Compound & Space group & Method & Result \\
\hline
InAl$_{2}$ & Pmmn & LDA & unit cell volume 115.4 Å³; number of atoms in the cell 6; volume per atom 19.23 Å³ \\
TiSiOF$_{6}$ & P2$_{1}$ & r²SCAN+rVV10 & unit-cell volume 949.0 Å³; number of atoms in the cell 72; volume per atom 13.18 Å³ \\
BiSb & R3m & rSCAN & unit cell volume (hexagonal axes, Z = 3) 206.0 Å³; volume per atom 34.33 Å³ \\
GaIn$_{5}$Sb$_{3}$As$_{3}$ & Cm & r2SCAN & unit cell volume (24 atoms) 738.0 Å³ \\